Computed values

crystal & space group & method & result \\
\hline
rhombohedral Al2EuB2O7 & R-3c & PBE+U & volume of the conventional unit cell (hexagonal axes, 72 atoms) 1036 Å³; volume per atom 14.39 Å³ \\
tetragonal CoFeTa4 & I422 & PBEsol & conventional cell volume (Z = 2) 181.5 Å³; volume per atom 15.13 Å³ \\
triclinic C16H8N2 & P-1 & HSE06+D3 & unit cell volume (Z = 1) 273.7 Å³ \\
IrRh2Zn & I-4m2 & r²SCAN & conventional cell volume (8 atoms) 109.7 Å³ \\
LiNi4Zn8 & I4/mmm & r²SCAN & unit cell volume 348.7 Å³; number of formula units Z 2 \\
tetragonal CrMo14V & P4/mmm & r²SCAN & cell volume (16 atoms) 243.8 Å³ \\
Ge2BiSbS5 & Cm & r²SCAN & cell volume V 448.4 Å³; number of formula units Z 2; volume per atom 24.91 Å³ \\
trigonal Ti6Hf2ScN9 & P-31m & r²SCAN & volume of the unit cell (18 atoms) 183.1 Å³ \\
rhombohedral NbLaCa2O6 & R3 & r²SCAN & unit cell volume (hexagonal axes, Z = 3) 431.7 Å³; volume per atom 14.39 Å³ \\
rhombohedral YCsSeTe & R3m & r²SCAN & unit-cell volume (hexagonal axes) 434.3 Å³; number of atoms in the cell 12 \\
monoclinic ZrRhAlO5 & Cc & r²SCAN & unit-cell volume (Z = 20) 1651 Å³; volume per atom 10.32 Å³ \\
NiSnTe3 & R-3 & r2SCAN+rVV10 & volume of the conventional unit cell (hexagonal axes, Z = 6) 808.8 Å³ \\